First-principles data

## fcc calcium in Fm-3m, No. 225
GGA-PBEsol results
conventional cell volume (4 atoms): 162.2 Å³

## rhombohedral lanthanum chromite (LaCrO₃) in R-3c, No. 167
MACE-MPA-0 (machine-learned potential) results
conventional cell volume (hexagonal axes): 368.5 Å³
number of formula units Z: 6
volume per atom: 12.28 Å³

## Fe2MnSi in Fm-3m
PET-OMATPES (a learned potential that was trained on r²SCAN), at its own relaxed structure and not DFT's results
conventional cell volume: 170.6 Å³
number of formula units Z: 4

## rhombohedral PrYTe₂ in R-3m, No. 166
r²SCAN+rVV10 results
conventional cell volume (hexagonal axes, Z = 3): 367.9 Å³

## hexagonal YCuAl in P-62m, No. 189
r²SCAN results
conventional cell volume: 171.2 Å³
number of atoms in the cell: 9

## L12 LuPt3 in Pm-3m
GGA-PBEsol results
conventional cell volume (4 atoms): 65.22 Å³
volume per atom: 16.31 Å³

## PbSe2 in Pbcn
SCAN+rVV10 results
conventional cell volume (Z = 4): 367.1 Å³
volume per atom: 30.59 Å³

## Zr3Ti3Zn2Si in P-62m
GGA-PBEsol results
conventional cell volume (Z = 1): 158.5 Å³

## hexagonal ZrBeSi in P6₃/mmc, No. 194
r²SCAN results
conventional cell volume: 87.06 Å³
number of formula units Z: 2
volume per atom: 14.51 Å³

## trigonal BaSr₃Mg₈ in P3m1, No. 156
r²SCAN results
conventional cell volume: 385.0 Å³
number of formula units Z: 1

## CuBeGaSe3 in Cm
r²SCAN+rVV10 results
conventional cell volume: 239.3 Å³
number of atoms in the cell: 12

## triclinic TaCoIrAl₅ in P1, No. 1
r²SCAN+rVV10 results
conventional cell volume: 343.5 Å³
number of formula units Z: 3
volume per atom: 14.31 Å³

## In3GaN3As in Pm
PET-MAD-S 1.6 (machine-learned potential) results
conventional cell volume (8 atoms): 136.5 Å³

## monoclinic trititanium pentoxide (Ti₃O₅) in C2/m, No. 12
r²SCAN results
conventional cell volume (32 atoms): 367.4 Å³

## GeMo2O7 in P21/c
r²SCAN+rVV10 results
conventional cell volume (Z = 8): 854.4 Å³

## hexagonal TaNbC₂ in P6₃/mmc, No. 194
r²SCAN results
conventional cell volume: 89.12 Å³
number of formula units Z: 2